Simulation summary

Q: What does GGA-PBEsol give for Nb4Pt5Pd in P4/mmm?
A: The cell volume is 156.4 Å³, the number of formula units Z is 1 and the volume per atom is 15.64 Å³.